Simulation summary

ScHBr2 [P63/mmc]
functional: derived from G0W0 with the Bethe-Salpeter equation (from r2SCAN)
computed absolute offset of the optical energy gap from 4.4 eV: 0.54 eV